DFT results

1. orthorhombic intermetallic YRuIr (No. 74), (001) in-plane biaxial strain of -3%: GGA-PBEsol (remark: without LO-TO splitting) highest Γ-point phonon frequency 263 cm⁻¹
2. GaMoO4F (P4/nmm), at 12 GPa: HSE (remark: without LO-TO splitting) highest Γ-point phonon frequency 1080 cm⁻¹
3. monoclinic magnesium vanadium oxide (Mg3VO4) (No. 13), (100) in-plane biaxial strain of -1.2%: GGA-PBEsol (remark: without LO-TO splitting) highest Γ-point phonon frequency 590 cm⁻¹
4. antiperovskite Mn4N (No. 221), under an applied pressure of 12 GPa: HSE (remark: without LO-TO splitting) highest Γ-point phonon frequency 659 cm⁻¹